| formula | space group | method | result |
|---|---|---|---|
| tetragonal Al1 Cd1 In6 Mg8 | I4/mmm | MACE-MPA-0 (machine-learned potential) | conventional cell volume 729.7 Å³; number of atoms in the cell 32 |
| triclinic Hf5 O12 Ti1 | P1 | r2SCAN | volume of the conventional unit cell (18 atoms) 222.8 Å³ |